r2SCAN+rVV10 run on SnN₂Te₂ (No. 12) finished: tellurium electric field gradient (V_zz) = -7.99 ×10²¹ V/m², η_Q(Te) = 0.06
r2SCAN run on MoB₂O₆ (No. 72) finished: molybdenum electric field gradient (V_zz) = 6.66 ×10²¹ V/m², η_Q(Mo) = 0.05, magnitude of the Mo quadrupole coupling constant = 3.54 MHz, maximum molybdenum nuclear quadrupole resonance (NQR) frequency = 1.06 MHz, boron electric field gradient (V_zz) = -1.36 ×10²¹ V/m², η_Q(B) = 0.51
r2SCAN run on CaGeN2 (Pna21) finished: calcium electric field gradient (V_zz) = -4.17 ×10²¹ V/m², η_Q(Ca) = 0.38, magnitude of the Ca quadrupole coupling constant = 4.11 MHz, maximum calcium nuclear quadrupole resonance (NQR) frequency = 0.869 MHz, germanium electric field gradient (V_zz) = -2.83 ×10²¹ V/m², η_Q(Ge) = 0.78
r2SCAN run on Mo₂MnFe₅B₂ (No. 127) finished: molybdenum electric field gradient (V_zz) = 6.48 ×10²¹ V/m², η_Q(Mo) = 0.40, magnitude of the Mo quadrupole coupling constant = 3.45 MHz, maximum molybdenum nuclear quadrupole resonance (NQR) frequency = 1.00 MHz, manganese electric field gradient (V_zz) = -1.95 ×10²¹ V/m², η_Q(Mn) = 0.66
r2SCAN run on Hf₃Se (No. 82) finished: selenium electric field gradient (V_zz) = 3.67 ×10²¹ V/m², η_Q(Se) = 1
r2SCAN+rVV10 run on TaSeS (No. 156) finished: sulfur electric field gradient (V_zz) = -0.61 ×10²¹ V/m², η_Q(S) = 0.00, magnitude of the S quadrupole coupling constant = 1.03 MHz, maximum sulfur nuclear quadrupole resonance (NQR) frequency = 0.513 MHz
r2SCAN+U run on MgMnP₂O₇ (No. 2) finished: magnesium electric field gradient (V_zz) = -1.63 ×10²¹ V/m², η_Q(Mg) = 0.57, magnitude of the Mg quadrupole coupling constant = 7.87 MHz, maximum magnesium nuclear quadrupole resonance (NQR) frequency = 2.23 MHz, manganese electric field gradient (V_zz) = 8.28 ×10²¹ V/m², η_Q(Mn) = 0.66
r2SCAN run on NaN₂HO₆ (No. 15) finished: sodium electric field gradient (V_zz) = 0.45 ×10²¹ V/m², η_Q(Na) = 0.48, magnitude of the Na quadrupole coupling constant = 1.14 MHz, maximum sodium nuclear quadrupole resonance (NQR) frequency = 0.591 MHz, nitrogen electric field gradient (V_zz) = 1.09 ×10²¹ V/m², η_Q(N) = 0.04